Simulation summary

Experiment gives LiZnVO4 (spinel, Fd-3m) a density of 4.34 g/cm³ (high-pressure spinel form, X-ray density). Calculations on LiZnVO4 (P4122) with r2SCAN meta-GGA yield a density ρ of 4.43 g/cc, a formation energy ΔEcp relative to the most competing phases of 21 meV atom⁻¹ and a cohesive energy per atom of 5.03 eV/atom.

With DFT (PBE), we obtain for VPt (Pm-3m) a density ρ of 13.39 g/cc, a cohesive energy per atom of 5.69 eV/atom and a DOS at the Fermi level of 1.84 per eV per atom.

With r2SCAN meta-GGA, we obtain for CaZrTeO6 (P321, trigonal) a density ρ of 5.11 g/cc, a formation energy ΔEcp relative to the most competing phases of 33 meV atom⁻¹ and a cohesive energy per atom of 5.53 eV/atom.

With r2SCAN meta-GGA, we obtain for Mg4BeSi10O25 (Cc, monoclinic) a density ρ of 2.44 g/cc, a formation energy ΔEcp relative to the most competing phases of 40 meV atom⁻¹ and a cohesive energy per atom of 6.21 eV/atom.